compound & space group & case & method & remark & net moment [μB/atom] \\
\hline
Cr5Ge3 & I4/mcm & - & vdW-DF-cx & in its own antiferromagnetic order & 0.00 \\
Fe6RhPd5 & Immm & - & r²SCAN & - & 1.80 \\
ScTl & P4/mmm & - & r²SCAN & - & 0.00 \\
Sn7Te3S10Cl8 & P1 & - & r2SCAN+rVV10 & - & 0.00 \\
Cu2MnSiS4 & I-42m & - & HISS & - & 0.62 \\
Cs3PuNb2O8 & P-3m1 & - & r²SCAN & - & 0.00 \\
VCr4Al & P4/mmm & (101) facet, 10.9 Å thick film & PBEsol & - & 0.05 \\
MgFe4O5 & P-1 & - & r2SCAN+U & - & 0.00 \\
UAu2Sn & I4/mmm & - & r²SCAN & - & 0.00 \\
Nb2Cr4Ga3C3 & C2/c & - & r²SCAN & - & 0.00 \\
VO3 & C2/m & - & r2SCAN+rVV10 & - & 0.00 \\
K3TlMn2Br8 & P-3m1 & - & r2SCAN+U+rVV10 & - & 0.00 \\
Hf3O3N2 & Cmcm & - & r2SCANh & - & 0.00 \\
CeCoIn5 & P4/mmm & - & PBE0 & in its own antiferromagnetic order & 0.00 \\
In3Sb2Te & Immm & - & r2SCAN+rVV10 & - & 0.00 \\
CrAsS4 & C2/m & started as C2 & HSE06 & - & 0.50 \\
Na3Zn2SbO6 & C2/m & - & r²SCAN & - & 0.00 \\
Y4CoAu & P-1 & - & r²SCAN & - & 0.00 \\
V3IrN & Cmcm & - & r²SCAN & - & 0.00 \\
AlCr4Se8 & F-43m & - & r²SCAN & - & 0.85 \\
ZrTa2C2 & R-3m & - & r²SCAN & - & 0.00 \\
K2AgMnCl5 & Cmc21 & - & r2SCAN+U+rVV10 & - & 0.00 \\
Ni8Si & I4/mmm & - & r²SCAN & - & 0.43 \\
UNi2Ge2 & I4/mmm & - & HSE06 & not the ground state & 0.41 \\
ErZrCo2 & Fm-3m & +3% biaxial strain parallel to (110), zero out-of-plane strain & PBEsol & doubtful & 0.96 \\
Rb2Pu2F7 & Cmmm & - & r²SCAN & - & 1.00 \\
LaNi2SbO6 & P-1 & - & r2SCAN+U+rVV10 & - & 0.00 \\
Cs2AgAu & Fm-3m & - & r2SCAN+rVV10 & - & 0.00 \\
CmCl3 & P63/m & (10-10) facet, 6.4 Å thick film & PBEsol+U & - & 1.75 \\
Ni6AlSi & P4/mmm & - & r²SCAN & - & 0.00 \\
Ni2VTaO6 & R3 & - & HSE12 & - & 0.20 \\
V6CrMn & Amm2 & - & r²SCAN & - & 0.21 \\